Computed values

With r2SCAN+SOC, we obtain for valence-band holes in Ge$_2$O$_7$Sc$_2$ (Fd$\bar{3}$m) a maximum PF/τ at 300 K of 38 ×10¹⁰ W/(m K² s), a maximum PF/τ at 600 K of 56 ×10¹⁰ W/(m K² s) and a maximum PF/τ at 900 K of 60 ×10¹⁰ W/(m K² s).
With rVV10, we obtain for Br$_2$PtTe (P2$_1$/m) (remark: without LO-TO splitting) a maximum zone-center phonon frequency (no LO-TO splitting) of 202 1/cm.
With r2SCAN+rVV10, we obtain for At$_2$Cl$_2$Cs$_2$Pb (I4/mmm) a m$_e$* of 0.41 m0.
With r2SCANh, of the electrons alone, at long wavelengths, we obtain for AlAs$_2$Li (Pca2$_1$) a birefringence of 0.393 and a refractive index (RI) of 3.381.